First-principles data

## Co2 F5 Na1 (space group Cmcm, orthorhombic)
r²SCAN+U results
calculated least direct gap: 4.12 eV

## Cl7 Mo2 O2 Tl1 (space group P-1, triclinic)
r²SCAN+U+rVV10 results
gap slope with pressure: -91.8 meV/GPa
calculated gap slope with log volume: 1.63 eV
calculated least direct gap slope with log volume: 1.63 eV
log moment slope with log volume: 0.06
hydrostatic bulk modulus: 17.8 GPa

## Ba1 Co1 O5 Pu1 (space group C2/c, monoclinic)
r²SCAN+U results
energy above hull: 94 meV/atom
density: 6.70 g/cm³
formation energy with spin-orbit coupling: -2.634 eV/atom

## Pa1 Se4 Tl4 (space group C2/m, monoclinic)
HSE results
calculated band gap: 1.8 eV

## Ni3Rh2Pt4 (space group C2/m)
r²SCAN results
field gradient Vzz (Rh): 0.98 ×10²¹ V/m²
field gradient's asymmetry (Rh): 0.37

## Pt1 Sb3 Ti5 (space group P6_3/mcm, hexagonal)
r²SCAN results
formation energy: -0.7 eV per atom

## TaV2/Ge(111) Schottky junction
r²SCAN results
interface energy: 0.22 J/m²

## Hf2 Sc9 Zr1 (space group P4/mmm, tetragonal)
r²SCAN results
net magnetic moment: 0.0 μB per atom

## Co6 Nb4 Ta3 (space group R-3m, rhombohedral)
OFR2 results
density of states within about 0.4 eV of the Fermi level: 1.035 states/eV per atom

## Al2SbAs (space group P-6m2), 1 + 1 superlattice
PET-OMAD-S (machine-learned potential) results
formation energy: -0.1 eV per atom

## ZnTe (zinc telluride), tantalum diffusing interstitially, q=+2, unpaired electrons: 3
RPA+ on HSE06's orbitals results
remark: The search reached its limit of time before it had tried every likely hop, so a lower path is likelier than usual; If the spin changes on the way, to 1 unpaired electrons, the barrier in r2SCAN could be as low as 1.74 eV; this method missed its lab check
migration barrier (in all three dimensions): 2.03 eV

## Hf4Sb5Te3 (space group Pmm2)
r²SCAN results
density: 9.35 g/cm³
energy above competing phases: 24 meV/atom
cohesive energy: 4.39 eV/atom
states at Fermi level: 0.32 per eV per atom

## Ag7 Br3 Te2 (space group Cmc2_1, orthorhombic)
phonons at Γ and the response to a field (r²SCAN) results
static permittivity, as AMSET was given it: 12.5
polar phonon's effective energy: 10 meV

## Eu1 Fr1 P1 S4 (space group P2_1/m, monoclinic)
r²SCAN+rVV10 results
hole mass (along b): 25 m_e

## Ce3Cu3Sb4 (space group I-43d), at 600 K
r²SCAN results
lattice thermal conductivity: 1.3 W/(m K)
isotopically pure lattice thermal conductivity: 1.3 W/(m K)
lattice thermal conductivity in 100 nm grains: 1.1 W/(m K)
lattice thermal diffusivity: 0.77 mm²/s
isochoric heat capacity: 1.74 MJ/(m³ K)
heat capacity weighted anharmonic linewidth percent of frequency: 2.7

## YIrSb (space group Pnma)
r²SCAN results
states at the Fermi level per eV per atom of its element (Y 4d): 0.44
states at the Fermi level per eV per atom of its element (Ir 5d): 0.42
states at the Fermi level per eV per atom of its element (Sb 5s): 0.029
states at the Fermi level per eV per atom of its element (Sb 5p): 0.27